Calculated properties

We ran PET-OMat-S (machine-learned potential) on TiTe$_2$ (titanium(IV) telluride) (space group Fdd2) and found that its unit cell volume is 2140 Å³ and its number of atoms in the cell is 72.
We ran MACE-MPA-0 (machine-learned potential) on Ru$_6$SiSb (space group P4/mmm) and found that its unit cell volume is 116.3 Å³ and its number of formula units Z is 1.
We ran r2SCAN-L on Zr$_3$Co$_2$PdAl$_3$ intermetallic (space group P$\bar{6}$2m) and found that its cell volume V is 146.9 Å³ and its number of atoms in the cell is 9.
We ran DFT-r2SCAN on TbInF6 (space group Fm-3m) and found that its unit cell volume (Z = 4) is 617.9 Å³.